First-principles data

Task: estimate the DFT (r2SCAN) result for MnNiAl2 (P4/mmm).
Answer: formation energy -0.44 eV per atom

Q: What does r2SCAN+U give for LaFeO2(O2) (P-1, #2)?
A: The electron effective mass is 4.30 electron masses.

Q: What does r2SCAN with HSE06 band edges give for CdSe (10-10) contacted by Ni2In (remark: this method failed its lab check)?
A: The electron barrier is -0.03 eV and the hole barrier is 1.45 eV.

Q: What does r2SCAN+U give for the (011) surface of V2SiO5 (Fddd) (ending in half a plane of V over O)?
A: The surface energy is 1.58 J/m².

Q: What does HSEsol give for Au2SbAsS4 (P1, #1)?
A: The theoretical smallest direct gap is 2.274 eV.

Task: estimate the r2SCAN+rVV10 result for Sr2MgTi3O9 (P4/mmm, #123).
Answer: electrons' distance to the next band at their edge 0.03 eV, holes' least distance to the next band, among the states near their edge 0.00 eV, hole mass in the lightest direction 1.73 mₑ, hole mass in the heaviest direction 2.03 mₑ, distance from the holes' edge to the other spin's 0.00 eV and holes' distance to the next band at their edge 0.00 eV

Q: What does DFT (r2SCAN) give for crystalline WZr on amorphous ZrO2 with 7 O/nm² between them (remark: a learned potential made the glass)?
A: The work function of the parted electrode is 4.081 eV and the unrelaxed work of separation is 3.205 J/m².

Task: estimate the r2SCAN+rVV10 result for Sr2P2Se6 (P21/c) (at 600 K).
Answer: lattice thermal conductivity within one 100 nm grain (a) 0.61 W/(m K), lattice thermal conductivity within one 100 nm grain (b) 0.59 W/(m K) and lattice thermal conductivity within one 100 nm grain (c) 0.74 W/(m K)

Q: What does rMS-RPBEl give for the (100) surface of hashemite (BaCrO4) (13.5 Å film)?
A: The surface ionization energy is 5.49 eV.

Task: estimate the DFT (r2SCAN) result for Ti3C2 (P-3m1, #164) (no spin).
Answer: density 4.61 g/cm³, cohesive energy 6.70 eV/atom and states at Fermi level 0.589 per eV per atom

Task: estimate the r2SCAN+rVV10 result for Ta3Te4Se2 (C2/m, #12).
Answer: bulk modulus 38 GPa

Task: estimate the DFT (r2SCAN) result for GdCuGe (10-10) (P63/mmc, #194) (outermost layer a half layer of Gd, subsurface CuGe).
Answer: tensile surface stress averaged over directions 0.3 N/m

Q: What does DFT (r2SCAN) give for TaNbCAs (P-3m1, #164)?
A: The states at the Fermi level per eV per atom of its element (Ta 5d) is 0.44, the states at the Fermi level per eV per atom of its element (Nb 4d) is 0.53, the states at the Fermi level per eV per atom of its element (C 2p) is 0.075, the states at the Fermi level per eV per atom of its element (As 4s) is 0.015 and the states at the Fermi level per eV per atom of its element (As 4p) is 0.15.

Q: What does r2SCAN+rVV10 give for C7H5LaO7S (P-1, #2)?
A: The distance to the next valence band is 0.26 eV.

Task: estimate the r2SCAN with hybrid band edges result for amorphous Al0.6Ta0.4O1.38N0.35 on GaN (remark: a learned potential made the glass).
Answer: hole barrier 0.217 eV

Task: estimate the DFT (r2SCAN) result for KBaHgBi (F-43m) (remark: without LO-TO splitting).
Answer: highest zone-center phonon 117 cm⁻¹

Task: estimate the HSE06+SOC result for conduction-band electrons in Na2PtF6 (P321, #150) (remark: The electrons are so heavy that they may hop rather than move in bands, which the calculation assumes).
Answer: Seebeck coefficient at 300 K (doping 1e+18 per cm³) -847 μV/K, Seebeck coefficient at 300 K (doping 1e+19 per cm³) -648 μV/K, Seebeck coefficient at 300 K (doping 1e+20 per cm³) -450 μV/K and Seebeck coefficient at 300 K (doping 1e+21 per cm³) -252 μV/K

Q: What does DFT (r2SCAN) give for Hf2ZrAg (P4/mmm)?
A: The states at Fermi level with spin-orbit coupling is 0.72 per eV per atom.

Q: What does r2SCAN+rVV10 and r2SCAN give for RbSc5Te8 (C2/m, #12)?
A: The hole Frohlich coupling is 0.803, the hole polaron binding is 17 meV, the hole polaron mass is 0.31 m_e and the mean longitudinal polar phonon is 22 meV.

Task: estimate the DFT (r2SCAN) result for PbHClF2 (P21/m, #11).
Answer: mean Bader charge (Pb) 1.53 e, mean Bader charge (H) 0.75 e, mean Bader charge (Cl) -0.68 e and mean Bader charge (F) -0.80 e

Q: What does r2SCAN with HSE06 band edges give for a Zn vacancy in ZnAl2S4 (Fd-3m, #227)?
A: The transition level above valence band (+2/-1) is 0.98 eV, the transition level below conduction band (+2/-1) is 2.45 eV, the transition level above valence band (-1/-2) is 1.06 eV and the transition level below conduction band (-1/-2) is 2.37 eV.

Q: What does PBEsol+DMFT give for VAg5Zn4 (P4/mmm, #123)?
A: The largest lasting moment of a d shell in the paramagnet is 2.433 μB and the largest instantaneous moment of a d shell is 2.911 μB.

Task: estimate the r2SCAN with HSE06 band edges result for a La-on-Cu antisite in LaCuOS (P4/nmm, #129) (in the growth that favours it most) (remark: further charges may be stable).
Answer: formation energy with Fermi level in mid gap 5.62 eV

Task: estimate the DFT (LDA) result for Ba2CdWO6 (I4/m, #87).
Answer: bulk modulus 146 GPa